With PBEsol, we obtain for Sc₃In₃Sb₂S₄ (P1̄) a unit-cell volume of 279.8 Å³ and a number of formula units Z of 1.